Simulation summary

compound  symmetry  theory  result  observed
ilmenite-type LiNbO$_{3}$  R$\bar{3}$  DFT (PBE)  ε$_{s}$ 25.0  LiNbO3 (R3c): static permittivity = 28 (single crystal, 298 K, component along modulating field)
Li$_{6}$SrRh$_{2}$  P6/mmm  DFT (r2SCAN)  V/N 17.6 A^3/atom  -
CsH$_{2}$F$_{3}$  C2  DFT (r2SCAN)  magnetic moment per atom 0.00 μ_B/atom  -
spinel CdV$_{2}$O$_{4}$  -  DFT (PBE)  magnetic moment per atom 0.00 μ_B/atom  -